Simulation summary

compound; symmetry; theory; result
BaScMg2In2; P-3m1; GGA-PBEsol; unit-cell volume (6 atoms) 167.8 Å³
GeAt2; P6_3mc; r2SCAN+rVV10; conventional cell volume (Z = 2) 227.8 Å³
LiCa4GaAs2Te3; P2/m; r2SCAN+rVV10; "unit cell volume (Z = 2) 590.5 Å³; volume per atom 26.84 Å³"
BeGeP2; Pna2_1; r²SCAN; "unit cell volume 279.5 Å³; number of formula units Z 4"
ZrSi2C3; Cm; r²SCAN; "cell volume V 145.6 Å³; number of atoms in the cell 12"
LiCo2VS4; Fmm2; r²SCAN; "unit-cell volume 630.1 Å³; number of formula units Z 4; volume per atom 19.69 Å³"
LaYMn2Al6; Fm-3m; LDA; "unit-cell volume 733.3 Å³; number of atoms in the cell 40"
ordered Mg0.8Zn0.2O; I4/m; HSE; "unit cell volume 187.4 Å³; number of atoms in the cell 20"